Calculated properties

| Formula | Symmetry | System | Method | Remark | Result |
|---|---|---|---|---|---|
| C-type Sc2O3 | - | F-H pair (F_O–H_i) | DFT (r2SCAN) | - | charge-state transition level (2+/0) referenced to the VBM 2.67 eV; acceptor ionization energy (0/-) 4.64 eV; charge-state transition level (-/2-) referenced to the VBM 4.80 eV |
| breyite (CaSiO3) | - | Si self-interstitial (Si_i) | r2SCAN with HSE06 band edges | - | charge-state transition level (-/2-) referenced to the VBM 4.95 eV; charge-state transition level (-/2-) under the CBM 1.64 eV |
| Mg3ZnTe4 | P-43m | Li on Zn's site | DD-RSH-CAM | further charges may be stable | charge-state transition level (+/0) referenced to the VBM 0.42 eV; donor ionization energy (+/0) 3.05 eV; acceptor ionization energy (0/-) 0.44 eV; charge-state transition level (0/-) under the CBM 3.03 eV |
| alpha-ZnP2O6 | C2/c, no. 15 | N-for-O substitution (N_O), 8f (0.15, 0.49, 0.46) | r2SCAN with HSE06 band edges | further charges may be stable | acceptor ionization energy (0/-) 2.47 eV; charge-state transition level (0/-) under the CBM 4.61 eV |
| zircon-type HfSiO4 | - | vacancy-H pair (Va_Hf–H_i) | DFT (r2SCAN) | the host may rearrange around v_Hf–H_i(+2); the host may rearrange around v_Hf–H_i(+1) | charge-state transition level (2+/+) referenced to the VBM -0.18 eV |
| In3AsP2 | Cc, no. 9 | O-for-P substitution (O_P), 4a position with (x, y, z) = (0.38, 0.42, 0.13) | hybrid DFT (HSE06) | - | charge-state transition level (+/0) referenced to the VBM 1.07 eV; donor ionization energy (+/0) 0.00 eV |
| HfZrO4 | Pc, no. 7 | Ta-Y pair (Ta_Hf–Y_Hf), ordered alloy phase | PBE0 | some electrons of Ta_Hf–Y_Hf(-4) may be the host's own | charge-state transition level (-/4-) referenced to the VBM 5.63 eV |
| KNdS2 | R-3m, no. 166 | Mg-for-Nd substitution (Mg_Nd) | r2SCAN+rVV10 with HSE06 band edges | further charges may be stable; 4f levels left out | charge-state transition level (+/0) referenced to the VBM 0.68 eV; donor ionization energy (+/0) 2.45 eV; acceptor ionization energy (0/-) 0.74 eV; charge-state transition level (0/-) under the CBM 2.39 eV |
| LaLuO3 | Pnma, no. 62 | Cl-for-O substitution (Cl_O), 4c site (0.45, 0.25, 0.62) | hybrid DFT (HSE06) | further charges may be stable | charge-state transition level (+/-) referenced to the VBM 5.77 eV; charge-state transition level (+/-) under the CBM 0.60 eV |
| Ca2SiS4 | Pnma | P on Si's site | hybrid DFT (HSE06) | further charges may be stable | charge-state transition level (+/-) referenced to the VBM 2.68 eV; charge-state transition level (+/-) under the CBM 1.57 eV; charge-state transition level (-/3-) referenced to the VBM 4.22 eV; charge-state transition level (-/3-) under the CBM 0.03 eV |
| Fe2TiSi | Fm-3m, no. 225 | vacant Ti site (Va_Ti) | r2SCAN with HSE06 band edges | - | charge-state transition level (-/3-) referenced to the VBM 0.90 eV; charge-state transition level (-/3-) under the CBM 1.03 eV; charge-state transition level (3-/4-) referenced to the VBM 1.10 eV; charge-state transition level (3-/4-) under the CBM 0.83 eV |
| GaAl3N4 | Cm, no. 8 | vacant Al site (Va_Al), 2a position with (x, y, z) = (0.75, 0, 0.08) | hybrid DFT (HSE06) | - | charge-state transition level (2-/3-) referenced to the VBM 2.75 eV; charge-state transition level (2-/3-) under the CBM 2.14 eV |
| AgCu2PS4 | Pmn2_1, no. 31 | N-for-S substitution (N_S), 2a position with (x, y, z) = (0, 0.13, 0.59) | hybrid DFT (HSE06) | further charges may be stable | acceptor ionization energy (0/-) 0.44 eV; charge-state transition level (0/-) under the CBM 1.98 eV |
| monoclinic ZrO2 | P21/c | Cl on O's site next to a vacancy of O | hybrid DFT (HSE06) | - | charge-state transition level (3+/2+) referenced to the VBM 3.86 eV; charge-state transition level (3+/2+) under the CBM 1.35 eV; charge-state transition level (2+/+) referenced to the VBM 4.10 eV; charge-state transition level (2+/+) under the CBM 1.10 eV; charge-state transition level (+/0) referenced to the VBM 4.70 eV; donor ionization energy (+/0) 0.51 eV |
| M'-type YTaO4 | - | H interstitial defect (H_i) | DD-RSH-CAM | - | charge-state transition level (+/-) referenced to the VBM 5.00 eV; charge-state transition level (+/-) under the CBM 1.93 eV |
| 1T-ZrSe2 | P-3m1 | F on Se's site | hybrid DFT (HSE06) | further charges may be stable | charge-state transition level (+/0) referenced to the VBM 0.96 eV; donor ionization energy (+/0) 0.00 eV |
| wurtzite GaN | P6_3mc, no. 186 | Fe-Li pair (Fe_Ga–Li_i) | hybrid DFT (HSE06) | - | charge-state transition level (+/0) referenced to the VBM 2.00 eV; donor ionization energy (+/0) 1.19 eV |
| BaB2Se6 | Cmce | Cl on Se's site, site 16g at 0.21 0.19 0.59 | DD-RSH-CAM | - | charge-state transition level (+/0) referenced to the VBM 1.30 eV; donor ionization energy (+/0) 1.92 eV; acceptor ionization energy (0/-) 1.34 eV; charge-state transition level (0/-) under the CBM 1.88 eV |
| Ti2FePtSb2 | I-42d | Ti vacancy | r2SCAN with HSE06 band edges | - | charge-state transition level (3-/4-) referenced to the VBM 1.02 eV; charge-state transition level (3-/4-) under the CBM 0.57 eV |
| Dy3AgGeS7 | P6_3, no. 173 | vacant Ag site (Va_Ag) | DD-RSH-CAM | 4f levels left out | charge-state transition level (+/0) referenced to the VBM 0.40 eV; donor ionization energy (+/0) 2.76 eV; acceptor ionization energy (0/-) 0.83 eV; charge-state transition level (0/-) under the CBM 2.32 eV |
| corundum-type Mg4Nb2O9 | - | H interstitial defect (H_i) | DD-RSH-CAM | - | charge-state transition level (+/-) referenced to the VBM 5.05 eV; charge-state transition level (+/-) under the CBM 1.78 eV |
| CdPtGeO5 | C2/c, no. 15 | In-for-Cd substitution (In_Cd) | DD-RSH-CAM | further charges may be stable | charge-state transition level (+/-) referenced to the VBM 2.38 eV; charge-state transition level (+/-) under the CBM 1.03 eV |
| corundum-type In2O3 | - | H interstitial defect (H_i) | hybrid DFT (HSE06) | - | charge-state transition level (+/0) referenced to the VBM 2.72 eV; donor ionization energy (+/0) 0.02 eV |
| BiInTeS2 | P2_1/m, no. 11 | N-for-S substitution (N_S), 2e (0.95, 0.25, 0.12) | r2SCAN+rVV10 with HSE06 band edges | - | charge-state transition level (+/0) referenced to the VBM 0.12 eV; donor ionization energy (+/0) 1.49 eV; acceptor ionization energy (0/-) 0.14 eV; charge-state transition level (0/-) under the CBM 1.47 eV |
| BiIn2Se4 | P4/nnc, no. 126 | I-for-Se substitution (I_Se) | DD-RSH-CAM | - | charge-state transition level (+/-) referenced to the VBM 2.07 eV; charge-state transition level (+/-) under the CBM 0.45 eV |
| cubic ZnIn2S4 | Fd-3m | interstitial S | r2SCAN with HSE06 band edges | further charges may be stable | charge-state transition level (4+/3+) referenced to the VBM 0.21 eV; charge-state transition level (4+/3+) under the CBM 2.15 eV; charge-state transition level (3+/2+) referenced to the VBM 0.37 eV; charge-state transition level (3+/2+) under the CBM 1.99 eV; charge-state transition level (2+/0) referenced to the VBM 0.85 eV; charge-state transition level (2+/0) under the CBM 1.51 eV |
| AgCd2InS4 | I-42m, no. 121 | Mn-for-In substitution (Mn_In) | DD-RSH-CAM | - | acceptor ionization energy (0/-) 0.46 eV; charge-state transition level (0/-) under the CBM 1.84 eV |
| In(SeO3)(OH) | P-1, no. 2 | Zn-for-In substitution (Zn_In), 2i site at (0.31, 0.69, 0.49) | DD-RSH-CAM | further charges may be stable | charge-state transition level (2+/+) referenced to the VBM 1.44 eV; charge-state transition level (2+/+) under the CBM 5.45 eV; charge-state transition level (+/-) referenced to the VBM 2.12 eV; charge-state transition level (+/-) under the CBM 4.76 eV |
| Hf2(CN2)N2 | P-3m1 | Ni on Hf's site | hybrid DFT (HSE06) | - | acceptor ionization energy (0/-) 0.73 eV; charge-state transition level (0/-) under the CBM 2.81 eV; charge-state transition level (-/2-) referenced to the VBM 1.14 eV; charge-state transition level (-/2-) under the CBM 2.40 eV; charge-state transition level (2-/3-) referenced to the VBM 3.22 eV; charge-state transition level (2-/3-) under the CBM 0.33 eV |
| MgSnAsP | I2_12_12_1, no. 24 | vacant Mg site (Va_Mg) | hybrid DFT (HSE06) | - | charge-state transition level (2+/+) referenced to the VBM 0.46 eV; charge-state transition level (2+/+) under the CBM 1.25 eV; charge-state transition level (+/0) referenced to the VBM 0.67 eV; donor ionization energy (+/0) 1.05 eV; charge-state transition level (0/2-) referenced to the VBM 0.86 eV; charge-state transition level (0/2-) under the CBM 0.85 eV |
| C6H3Cl2OTl | P2_1/c, no. 14 | N-for-O substitution (N_O) | hybrid DFT (HSE06) | further charges may be stable | acceptor ionization energy (0/-) 1.65 eV; charge-state transition level (0/-) under the CBM 2.14 eV |
| monoclinic HfO2 | P2_1/c, no. 14 | S-H pair (S_O–H_i) | DFT (r2SCAN) | a level of S_O–H_i may be missing | charge-state transition level (3+/+) referenced to the VBM 1.04 eV; charge-state transition level (+/-) referenced to the VBM 3.25 eV |